{"compound": "CsBaPS4", "space_group": "Pnma", "system": "n-type carriers", "method": "r²SCAN + SOC", "highest power factor over relaxation time (300 K) [×10¹⁰ W/(m K² s)]": 3.4, "highest power factor over relaxation time (600 K) [×10¹⁰ W/(m K² s)]": 9.0, "highest power factor over relaxation time (900 K) [×10¹⁰ W/(m K² s)]": 15}
{"compound": "LaYSe3", "space_group": "Pnma", "method": "r²SCAN and r²SCAN+rVV10", "highest polar longitudinal frequency [cm-1]": 237}
{"compound": "Zr3Co2Au3", "space_group": "P-62m", "method": "DFT-r2SCAN", "interband ε2 (3 eV)": 18, "interband ε2 (5 eV)": 7.9}
{"compound": "Ti2InC", "space_group": "P6_3/mmc", "system": "-2.25% uniaxial strain along [0001]", "method": "r²SCAN-L", "volume [Å³ per atom]": 14.8}
{"compound": "Sc5MgIr4", "space_group": "P4/mmm", "method": "DFT-r2SCAN", "wavelength (dip in reflectance) [nm]": 390, "reflectance (dip in reflectance) [%]": 31}
{"compound": "Cd3ZnO4", "space_group": "Pmn21", "method": "r²SCAN + SOC", "remark": "The undoped crystal's own electrons and holes change the coefficient by 10 μV/K or more up to 10¹⁸ per cm³ at 300 K, up to 10¹⁹ at 600 K and up to 10²⁰ at 900 K, and the second set's often at heavier doping and lower temperature too. Those values, of which some even have their sign reversed, hang on the gap, and on giving electrons and holes the same relaxation time. r2SCAN usually makes a gap too narrow. HSE06 gives these bands a gap of 1.29 eV", "undoped carriers of each sign (300 K) [per cm³]": 4.3e+16, "undoped carriers of each sign (600 K) [per cm³]": 1.8e+18, "undoped carriers of each sign (900 K) [per cm³]": 8.3e+18}
{"compound": "KScCrBr6", "space_group": "C2/c", "method": "r²SCAN+U+rVV10", "Curie temperature [K]": 1.6, "mean field temperature [K]": 3.5, "Curie Weiss temperature [K]": 3.5, "magnon bandwidth [meV]": 1.2, "spin wave stiffness [meV Å²]": 0.97, "exchange stiffness [pJ/m]": 0.01}
{"compound": "Fe4Zr5Si3", "space_group": "C2", "method": "DFT-r2SCAN", "remark": "doubtful: it includes the strain energy of another functional's geometry", "formation energy [eV per atom]": 0.04}